Calculated properties

| crystal | symmetry | system | method | remark | result |
|---|---|---|---|---|---|
| Ge$_2$Pt$_2$Ru$_5$Si$_2$ | P3m1 | under 20 GPa | MS0 | - | calculated band gap 0.00 eV |
| GeO$_4$Si | P2/c | - | DFT-r2SCAN | - | density 5.448 g/cm³; mean distance to the nearest neighbour 1.783 Å; lattice constant a 4.198 Å; lattice constant b 5.180 Å; lattice constant c 4.619 Å; β of the conventional cell 91.25 ° |
| junction between β-(Al$_{0.25}$Ga$_{0.75}$)$_2$O$_3$ and β-AlGaO$_3$, strained to β-Ga$_2$O$_3$ (010) | - | - | a dielectric-dependent hybrid + SOC | this method failed a lab check: barrier for holes | hole barrier from the first layer into the second 0.078 eV |
| thortveitite-type thulium disilicate | - | - | DFT-r2SCAN | - | electron density of states mass 0.50 m_e; effective density of conduction states at 300 K 8.8e+18 per cm³; distance to the next conduction band 1.35 eV; hole mass 3.3 m_e; hole density of states mass 4.5 m_e; effective density of valence states at 300 K 2.4e+20 per cm³ |
| Cs$_2$F$_6$RbRu | Fm$\bar{3}$m | - | r2SCAN shifted to the HSE06 gap | - | refractive index at long wavelengths 1.54; electronic permittivity 2.37; refractive index at 589 nm 1.55; onset of direct absorption at 1 per μm 7.02 eV; calculated onset above band gap 4.36 eV; onset of direct absorption at 10 per μm 7.47 eV |
| Ba$_2$InO$_6$Os | Fm$\bar{3}$m | T/K = 300 | DFT-r2SCAN | - | frequency below which heat is carried in 100 nm grains (50%) 96 cm-1; frequency below which heat is carried in 100 nm grains (90%) 212 cm-1 |
| CrH$_6$KLi$_2$ | Pnnm | - | DFT-HSE06 | - | calculated band gap 3.94 eV |
| InPd$_2$RhSn$_2$Y$_3$ | Amm2 | - | DFT-r2SCAN | - | states at the Fermi level per eV per atom of its element (Sn 5p) 0.36 |
| tetragonal NbIr (101) deposited on tetragonal AgInSe$_2$ (101) | - | - | r2SCAN+rVV10 | - | shortest distance across 2.49 Å; interface dipole -0.62 eV |
| P41212 Ti5Si4(001) on Cmcm SnSe(010) | - | - | r2SCAN+rVV10 with HSE06 band edges | this method failed a lab check: a barrier's change between two metals on one substrate | electron barrier -0.03 eV; hole barrier 0.52 eV |
| AgLaTe$_2$ | P$\bar{4}$2$_1$m | - | DFT-PBEsol | - | density 6.585 g/cm³; mean distance to the nearest neighbour 2.963 Å; lattice constant a 7.166 Å; lattice constant c 4.930 Å; mean distance from the La site to its 6 nearest neighbours 3.149 Å |
| Li4As2O7 | P-1 | at 600 K | DFT-r2SCAN | - | frequency below which heat is carried in 100 nm grains (50%) 62 cm-1; frequency below which heat is carried in 100 nm grains (90%) 263 cm-1 |